Computed values

Sc3AlN4 (Cmmm, #65) | PET-OMAD-S (machine-learned potential) | lowest q = 0 optical phonon frequency ν_opt (minus sign if imaginary) 181.0 cm⁻¹ | αV/3 (300 K) 9.105 ppm/°C | average Grüneisen parameter at 300 K 1.962 | heat capacity Cp at 300 K 150.56 J/(mol K) | entropy S at T = 298.15 K 119.84 J/(mol K)
Ti2RuIr (P4/mmm, #123) | DFT-r2SCAN | energy above the ground-state hull 31 meV per atom | cohesive energy 6.57 eV per atom | electronic DOS g(EF) 0.67 per eV per atom | Sommerfeld parameter γ from the bare DOS at EF 6.28 mJ/(mol K²) | mass per unit volume 11.04 g/cm³ | SOC-corrected formation energy -0.868 eV per atom
SrMg22Zn6 (Fm-3m, #225) | DFT-r2SCAN | energy above the ground-state hull 61 meV per atom | cohesive energy 1.68 eV per atom | electronic DOS g(EF) 0.39 per eV per atom | Sommerfeld parameter γ from the bare DOS at EF 26.7 mJ/(mol K²) | mass per unit volume 2.61 g/cm³
Y3FeO6 (Cmc2_1, #36) | r2SCAN+U | vibrational entropy at 50 K 9 J/(mol K) | vibrational entropy at 100 K 43 J/(mol K) | vibrational entropy at 200 K 125 J/(mol K) | vibrational entropy at 298 K 196 J/(mol K) | vibrational entropy at 600 K 349 J/(mol K) | vibrational entropy at 1000 K 471 J/(mol K)
Rb2MnF4 (I4/mmm) | r2SCAN+U | vibrational entropy at 50 K 28.7 J/(mol K) | vibrational entropy at 100 K 85.4 J/(mol K) | vibrational entropy at 200 K 175.7 J/(mol K) | vibrational entropy at 298 K 238.0 J/(mol K) | vibrational entropy at 600 K 354.9 J/(mol K) | vibrational entropy at 1000 K 443.1 J/(mol K)
Sc4Co2Au (R-3m, #166) | DFT-r2SCAN | energy above the ground-state hull 156 meV per atom | cohesive energy 4.46 eV per atom | electronic DOS g(EF) 0.50 per eV per atom | Sommerfeld parameter γ from the bare DOS at EF 8.19 mJ/(mol K²) | mass per unit volume 6.42 g/cm³ | SOC-corrected formation energy -0.335 eV per atom
Mn3Co20B6 (Fm-3m, #225) | DFT-r2SCAN | heat capacity at constant pressure (T = 300 K) 652 J/(mol K) | specific heat capacity at 300 K 0.463 J/(g K) | electronic heat capacity 17 J/(mol K)
CaMgAlPN4 (P3_1, #144) | r2SCAN, harmonic, at constant volume | r2SCAN harmonic phonon heat capacity at 298 K 128.0 J/(mol K)